| crystal | symmetry | theory | remark | result |
|---|---|---|---|---|
| Ga2 Mg2 S2 Se3 | P$\bar{3}$m1 | LDA | - | unit cell volume 191.5 Å³; number of formula units Z 1 |
| Ti-Pd compound TiPd$_2$ | I4/mmm | r²SCAN | - | unit cell volume 91.38 Å³; number of formula units Z 2 |
| CaMgSi (calcium magnesium silicide) | Pnma | r²SCAN | - | unit cell volume (Z = 4) 273.6 Å³; volume per atom 22.80 Å³ |
| C1 Ge1 Si2 | P3m1 | PBEsol | - | unit cell volume (Z = 1) 60.01 Å³ |
| PtCu8 | I4/mmm | PBEsol | - | unit cell volume (Z = 2) 212.5 Å³ |
| La-Co compound La$_2$Co$_3$ | Cmce | r²SCAN | - | unit cell volume (Z = 4) 399.6 Å³ |
| Ni3Si | I4/mmm | GFN1-xTB (tight binding) | doubtful: it relaxed to a cell whose proportions differ from the given one's by over 8% | unit cell volume (8 atoms) 102.1 Å³ |
| TiSn$_3$Sb$_5$ (titanium tin antimonide) | Pm | r2SCAN+rVV10 | - | unit cell volume 1950 Å³; number of formula units Z 8; volume per atom 27.08 Å³ |